| crystal | space group | theory | remark | result |
|---|---|---|---|---|
| Sr2Bi2NiMnGe2O12 | Cc | r²SCAN | - | unit cell volume (80 atoms) 919.2 Å³ |
| CsMo2O2(PO4)(P2O7) | P2/c | r2SCAN+U | - | unit cell volume (Z = 2) 575.3 Å³; volume per atom 15.14 Å³ |
| LuRu | Pm-3m | PET-OMAD-S (machine-learned potential) | - | unit cell volume 35.51 Å³; number of formula units Z 1; volume per atom 17.76 Å³ |
| NaIn2TiI6 | P1 | r2SCAN+U+rVV10 | - | unit cell volume (Z = 1) 381.1 Å³ |
| PbCuAsS3 | Pmn21 | rVV10 | - | unit cell volume (24 atoms) 564.2 Å³ |
| Hg2ZnS2Se | P3m1 | r2SCAN+rVV10 | - | unit cell volume (Z = 1) 146.6 Å³ |
| Ti2SnPtS8 | P3m1 | GFN1-xTB (tight binding) | doubtful: it relaxed to a cell whose proportions differ from the given one's by over 8% | unit cell volume (Z = 1) 204.7 Å³; volume per atom 17.06 Å³ |
| Cd2HgS2Se | P1 | BEEF-vdW | - | unit cell volume 302.5 Å³; number of formula units Z 2; volume per atom 25.21 Å³ |
| Cd5SSe3Te | Imm2 | PBEsol | - | unit cell volume 570.6 Å³; number of formula units Z 2 |
| LiBeP | P63mc | LAK | - | unit cell volume (6 atoms) 72.24 Å³ |
| Ir2CuPt | Fm-3m | HSE06 | - | unit cell volume (16 atoms) 222.6 Å³ |
| TlF | Pmmn | r²SCAN | - | unit cell volume (8 atoms) 170.6 Å³; volume per atom 21.33 Å³ |
| XeBr2 | I4/mmm | rVV10 | - | unit cell volume (6 atoms) 260.3 Å³; volume per atom 43.38 Å³ |
| RbK3Hg2O4 | Amm2 | PBEsol | - | unit cell volume (20 atoms) 438.9 Å³; volume per atom 21.94 Å³ |
| KAuTe | F-43m | HSEsol | - | unit cell volume (Z = 4) 339.3 Å³ |
| CdSnSb2 | Pmm2 | r²SCAN | - | unit cell volume 139.8 Å³; number of formula units Z 1 |